Computed values

formula	symmetry	method	intrinsic thermopower at 600 K with a scattering rate proportional to the density of states [uV/K]	intrinsic thermopower at 900 K with a scattering rate proportional to the density of states [uV/K]
beta-indium(II) selenide	P6_3/mmc	HSE06 + spin-orbit coupling	-962	-653